DFT results

When Li₂ZnB₂O₅ (P2₁, no. 4) is calculated with DFT (r2SCAN), the total magnetic moment per formula unit is 0.00 μ_B.